tetragonal MgCd5Te6 [No. 115], Cd_i (q = 0) defect, supercell size: 24 atoms | r2SCAN+D3(BJ) | theoretical gap between filled and empty levels: 0.000 eV
tetragonal magnesium acetylide (MgC2) [No. 136], Se_C defect, 1 in every 32 substituted | DD-r2SCANH | theoretical gap between filled and empty levels: 2.320 eV | net spin moment of the cell: 2 μB | largest spin moment on one atom: 0.791 μB
BaBi2F12 [P-1] | SCAN0 | theoretical gap between filled and empty levels: 5.931 eV
rhombohedral Sb4Se3 [No. 166], Va_Se (q = 0) defect (6-fold site), supercell size: 28 atoms | rev-vdW-DF2 | theoretical gap between filled and empty levels: 0.000 eV
monoclinic BaTiS4 [No. 15], Nb_Ti defect, 1 in every 8 substituted | optPBE-vdW | theoretical gap between filled and empty levels: 0.261 eV
monoclinic ordered Sn0.5Ge0.5Se [No. 8], Va_Se (q = 0) defect (site 3 of 8), supercell size: 48 atoms | HSE | theoretical gap between filled and empty levels: 0.000 eV